DFT results

compound; symmetry; theory; wavelength (dip in reflectance) [nm]; reflectance (dip in reflectance) [%]
tetragonal LiZr3In4; P4/mmm; r2SCAN meta-GGA; 520; 48
monoclinic LaCuGa; C2/m; r2SCAN meta-GGA; 670; 52